crystal & space group & theory & remark & result \\
\hline
TeO$_{3}$ & R$\bar{3}$c & PET-MAD-S 1.6+D3(BJ) (machine-learned potential) & - & unit cell volume (hexagonal axes) 273.7 Å³; number of atoms in the cell 24 \\
PtZnSi & P4/nmm & DFT (r2SCAN) & - & unit cell volume 98.64 Å³; number of atoms in the cell 6 \\
SnMo$_{2}$S$_{5}$Se & Cm & r2SCAN+rVV10 & - & unit cell volume 374.5 Å³; number of atoms in the cell 18 \\
ordered Na$_{0.5}$Li$_{0.5}$ZnN & R$\bar{3}$m & DFT (r2SCAN) & - & unit cell volume (hexagonal axes) 234.4 Å³; number of atoms in the cell 18; volume per atom 13.02 Å³ \\
Ni$_{2}$ZnGe$_{3}$ & Pn$\bar{3}$m & DFT (r2SCAN) & - & unit cell volume (12 atoms) 177.5 Å³; volume per atom 14.79 Å³ \\
CoNiGeSi & Pmn2$_{1}$ & MACE-MPA-0 (machine-learned potential) & - & unit cell volume 100.5 Å³; number of formula units Z 2 \\
AlGaO$_{3}$ & R3c & HSEsol & - & unit cell volume (hexagonal axes, 30 atoms) 265.6 Å³ \\
CdZn2O3 & P31m & PET-OMAD-S (machine-learned potential) & - & unit cell volume 157.6 Å³; number of formula units Z 2 \\
CsNbO$_{3}$ & R3m & optPBE-vdW & - & unit cell volume (hexagonal axes, 15 atoms) 237.8 Å³ \\
CaPt$_{2}$SiGe & I4mm & LAK & - & unit cell volume (10 atoms) 186.4 Å³ \\
Au$_{2}$Sn & I4/mmm & PET-OMAD-S (machine-learned potential) & - & unit cell volume (Z = 2) 115.8 Å³ \\
Pb2SnSSeTe & #38 & DFT (r2SCAN) & - & unit cell volume (24 atoms) 722.4 Å³; volume per atom 30.10 Å³ \\
K2NaScI6 & R3 & r2SCAN+rVV10 & - & unit cell volume (hexagonal axes) 1194 Å³; number of formula units Z 3 \\
CsCeFeSe3 & Cmcm & r2SCAN+rVV10 & - & unit cell volume (24 atoms) 744.7 Å³ \\
WP & I4$_{1}$md & DFT (PBEsol) & - & unit cell volume (8 atoms) 114.3 Å³ \\
LiBeF$_{3}$ & P2$_{1}$2$_{1}$2$_{1}$ & DFT (PBE) & - & unit cell volume (20 atoms) 243.0 Å³; volume per atom 12.15 Å³ \\
ZnAl2SnBi4 & I-42m & PET-OMAD-S (machine-learned potential) & - & unit cell volume 528.4 Å³; number of atoms in the cell 16; volume per atom 33.03 Å³ \\
delta-MoN & P6$_{3}$mc & r2SCAN+D3(BJ)-ATM & - & unit cell volume 159.7 Å³; number of atoms in the cell 16 \\
In$_{4}$GaAlN$_{6}$ & Cm & DFT (PBEsol) & - & unit cell volume (Z = 2) 330.8 Å³ \\
Co$_{2}$B & I4/mcm & DFT (PBEsol) & - & unit cell volume 100.8 Å³; number of formula units Z 4; volume per atom 8.398 Å³ \\
Ti$_{3}$Hf$_{2}$C$_{2}$N$_{3}$ & R3m & DFT (r2SCAN) & - & unit cell volume (hexagonal axes) 320.7 Å³; number of formula units Z 3 \\
Pb$_{2}$SnTiO$_{6}$ & P4mm & DFT (r2SCAN) & - & unit cell volume (10 atoms) 132.8 Å³ \\
Sc$_{6}$Pd$_{5}$Sn & Cmmm & DFT (r2SCAN) & - & unit cell volume (24 atoms) 447.6 Å³ \\
ordered Ba$_{0.5}$Sr$_{0.5}$ZrO$_{3}$ & I$\bar{4}$2m & SevenNet-0 (machine-learned potential) & - & unit cell volume (20 atoms) 297.6 Å³; volume per atom 14.88 Å³ \\
Lu2Sc4SiS5 & C2/m & DFT (r2SCAN) & - & unit cell volume 453.1 Å³; number of formula units Z 2 \\
AgGaSe$_{2}$ & Cm & PET-OMat-S (machine-learned potential) & - & unit cell volume (8 atoms) 212.3 Å³ \\
Lu$_{2}$RuP & Amm2 & PET-OMAD-S (machine-learned potential) & doubtful: it relaxed to a cell whose proportions differ from the given one's by over 8% & unit cell volume 151.3 Å³; number of formula units Z 2 \\
Cs$_{4}$BeAs$_{2}$ & R$\bar{3}$m & PET-OMAD-S (machine-learned potential) & - & unit cell volume (hexagonal axes, 21 atoms) 863.8 Å³ \\
NbW$_{5}$Mo$_{6}$ & Immm & DFT (r2SCAN) & - & unit cell volume (Z = 2) 381.6 Å³ \\
AlHF$_{2}$ & C2/c & DFT (r2SCAN) & - & unit cell volume 163.5 Å³; number of atoms in the cell 16 \\
BaYAs & I4/mmm & DFT (PBE) & - & unit cell volume (12 atoms) 349.5 Å³ \\
HfZr$_{3}$GeSi & C2 & SG4 & - & unit cell volume 228.2 Å³; number of formula units Z 2 \\